Calculated properties

At the DFT-r2SCAN level, Y4Co4In (space group C2/m) shows a shear modulus of 30.4 GPa, a Young modulus of 80.3 GPa, a Poisson's ratio ν of 0.32, a mass density of 6.37 g/cm3, a hydrostatic bulk modulus of 73.6 GPa and an elastic anisotropy (universal index) of 0.53. According to r2SCAN+D3(BJ), BaVSbO6 (space group P312) has a static k value of 24. At the DFT-HSE06 level, ordered Sn0.75Ge0.25 (space group C2/m) shows an electronic DOS in a window of about ±0.4 eV centered on the Fermi energy of 0.062 states/eV per atom. According to Meep, on r2SCAN with the gap of HSE06, ullmannite-type IrSbSe (gap: HSE06, wavelength: 365, period: 100, width: 30, height: 150) has an extinction ratio of the wire grid at 365 nm of 50.7 dB and a wire-grid transmission for the passed polarisation at 365 nm of 53 %. At the DFT-r2SCAN level, IrZn (space group P-6m2) shows a shear modulus of 111 GPa and a Young modulus of 287 GPa. At the r2SCAN+U level, FeSn(BO3)2 (space group P-1) shows a maximum spin moment within an atomic sphere of 3.52 μ_B. At the r2SCAN+rVV10 level, K4(Se2)(SeH)2 (space group C2/m) shows an effective mass of electrons at an angle of 19° to the crystallographic c axis of 0.44 m₀, an effective mass of electrons along the crystallographic b axis of 0.66 m₀ and an effective mass of conduction electrons along a direction inclined 19° to the reciprocal lattice vector a* of 3.6 m₀. At the DFT-r2SCAN level, SrY(BO3)2 (space group R-3) (remark: metallic, and in good metals electrons carry most of the heat) shows a bulk-to-shear modulus ratio of 2.69, a longitudinal wave velocity of 6.08 km/s, a transverse sound velocity of 3.03 km/s, a v_m of 3.40 km/s, a Debye temperature θ_D of 428 K and a glass limit of κ_lat of 1.2 W/(m·K). According to DFT-r2SCAN, Ba3Sr3Ca (space group P63/m) has a μ_0M_s of 0.002 T and a spin polarization P at the Fermi energy of 44 %. At the DFT-PBEsol level, Ca2RuBiO6 (space group C2/m) shows a formation energy per atom of -1.9 eV per atom. At the DFT-r2SCAN level, ZrPtAg (space group I4mm) shows a bulk modulus of 155 GPa. At the r2SCAN+rVV10 level, Cs2CdU3S8 (space group R3m) shows a calculated band gap E_g of 0.4 eV.